Simulation summary

| Crystal | Space group | experiment | Method | Cohesive energy E_coh from diffusion quantum Monte Carlo [eV atom⁻¹] |
|---|---|---|---|---|
| senarmontite (Sb₂O₃) | - | Sb2O3 (phase not stated): cohesive energy 4.14 eV per atom (heats of formation) | diffusion Monte Carlo on cohesion (with LDA's fixed nodes) | 4.13 |
| LiYAsH | P4/nmm | - | diffusion Monte Carlo on cohesion (with LDA's fixed nodes) | 3.90 |
| antifluorite Li2S | Fm-3m | cohesive energy 3.625 eV per atom (antifluorite) | diffusion Monte Carlo on cohesion (with LDA's fixed nodes) | 3.58 |
| sellaite (MgF₂) | - | cohesive energy 363.7 kcal/mol, or 5.257 eV per atom (298 K) | diffusion Monte Carlo on cohesion (with LDA's fixed nodes) | 4.98 |
| Mg₂Be₂ON₂ | R3̄m | - | diffusion Monte Carlo on cohesion (with LDA's fixed nodes) | 4.91 |